First-principles data

MACE-MPA-0 (machine-learned potential) gives triclinic Pd2P4S5O7 (space group P1, triclinic) (remark: doubtful: the cell and its end members may not have kept one structure) a ΔE_mix vs. Pmna PdP2O6 and Pmna PdP2S6 of 11.49 meV atom⁻¹.